Calculated properties

Compound & Symmetry & Functional & Remark & Result \\
\hline
Te$_3$Se & C2, monoclinic & r²SCAN+rVV10 & - & unit cell volume 771.4 Å³; number of formula units Z 6 \\
Pb$_2$HfSnO$_6$ & Fm$\bar{3}$m, cubic & PBEsol & - & unit cell volume 548.8 Å³; number of atoms in the cell 40; volume per atom 13.72 Å³ \\
Sc$_4$Te$_3$SeS$_3$ & C2, monoclinic & vdW-DF-cx & - & unit cell volume (Z = 2) 522.2 Å³ \\
Cs$_2$Cd$_3$Te$_4$ & Ibam, orthorhombic & r²SCAN+rVV10 & - & unit cell volume 1365 Å³; number of formula units Z 4 \\
KLiTa$_2$O$_6$ & R32, rhombohedral & r2SCAN & - & unit cell volume (hexagonal axes) 360.7 Å³; number of formula units Z 3; volume per atom 12.02 Å³ \\
TaWS$_3$Te & P3m1, trigonal & rev-vdW-DF2 & - & unit cell volume (Z = 1) 121.5 Å³ \\
CrTiVSe$_4$ & Cm, monoclinic & r2SCAN & - & unit cell volume 279.0 Å³; number of atoms in the cell 14; volume per atom 19.93 Å³ \\
Si(OH)F$_3$ & Pc, monoclinic & r²SCAN+rVV10 & - & unit cell volume (12 atoms) 103.6 Å³ \\
Ga$_2$AlSbAs$_2$ & P3m1, trigonal & PET-MAD-S 1.6 (machine-learned potential) & - & unit cell volume 148.9 Å³; number of atoms in the cell 6 \\
CrSi$_{23}$O$_{48}$ & P1, triclinic & r2SCAN & - & unit cell volume 1693 Å³; number of atoms in the cell 72 \\
LiCrMnGe & F$\bar{4}$3m, cubic & r2SCAN & - & unit cell volume 224.2 Å³; number of atoms in the cell 16; volume per atom 14.01 Å³ \\
Ti$_8$IrPt$_7$Ge$_8$ & F$\bar{4}$3m, cubic & r2SCAN & - & unit cell volume 1682 Å³; number of formula units Z 4; volume per atom 17.52 Å³ \\
NbRuSb half-Heusler & - & r²SCAN+rVV10 & - & unit cell volume 232.1 Å³; number of formula units Z 4 \\
Pb$_3$Zn$_2$Te$_5$ & C2/m, monoclinic & PET-OMAD-S (machine-learned potential) & - & unit cell volume (Z = 2) 576.8 Å³; volume per atom 28.84 Å³ \\
KLaTe$_2$ & R$\bar{3}$m, rhombohedral & PBEsol & - & unit cell volume (hexagonal axes, Z = 3) 452.2 Å³ \\
LaBiF6 & P-6m2 & r2SCAN & - & unit cell volume (8 atoms) 106.6 Å³ \\
SrCo$_2$O$_3$ & Cmmm, orthorhombic & HSE12s & doubtful: the cell isn't fully relaxed & unit cell volume 155.9 Å³; number of formula units Z 2 \\
HfTiZr$_4$Si$_4$ & P4/m, tetragonal & r2SCAN & - & unit cell volume 180.9 Å³; number of atoms in the cell 10 \\
Mg$_2$CdZnS$_4$ & Pm, monoclinic & PBEsol & - & unit cell volume (8 atoms) 177.6 Å³; volume per atom 22.20 Å³ \\
cubic antiperovskite Ba$_3$NSb & Pm$\bar{3}$m, cubic & PBEsol & - & unit cell volume (5 atoms) 164.6 Å³ \\
YNb$_2$Ru$_3$ & P4/mmm, tetragonal & r2SCAN & - & unit cell volume (6 atoms) 103.6 Å³ \\
TaNbZnNi & P4mm, tetragonal & OFR2 & - & unit cell volume 59.18 Å³; number of atoms in the cell 4 \\
Ni$_2$SiO$_4$ spinel & - & r²SCAN+U & - & unit cell volume 523.0 Å³; number of atoms in the cell 56; volume per atom 9.340 Å³ \\
Hf$_4$ZrCu & P4/mmm, tetragonal & r²SCAN+SOC & - & unit cell volume (Z = 1) 123.5 Å³ \\